DFT results

According to r2SCAN, AuCV₂ (R3̄m, no. 166) has a bulk elastic modulus of 202 GPa.

At the r2SCAN + SOC level, O₃Sb₂ (P2₁2₁2₁, no. 19) shows a r2SCAN+SOC band gap of 2.91 eV. Measurements on O3Sb2 (phase not stated) find a band gap of 4.2 eV.

At the HSE06 level, MgCdPt2In2 (P-4m2) shows a bulk elastic modulus of 92 GPa.

According to r2SCAN+rVV10, Na2HgOCl2 (Cmcm) has a nearest-neighbour Hg–O distance of 2.01 Å, a nearest-neighbour Na–O distance of 2.28 Å and a nearest-neighbour Na–Cl distance of 2.66 Å.

At the r2SCAN level, Ca₂Ge₂Li₄MgN₆ (C2/m, no. 12) shows a net magnetic moment μ of 0.0 Bohr magnetons per atom.

According to HSE06, CF₆NS₃Sb (P1̄, no. 2) has a calculated smallest direct gap of 2.30 eV.

At the r2SCAN level, Pb2Gd2O7 (Fd-3m) shows a calculated band gap of 1.5 eV.

At the r2SCAN level, BaLaMg₂ (P4/mmm, no. 123) shows a R at λ = 450 nm of 48 %, a R at λ = 550 nm of 59 %, a R at λ = 633 nm of 54 % and a R at λ = 650 nm of 54 %.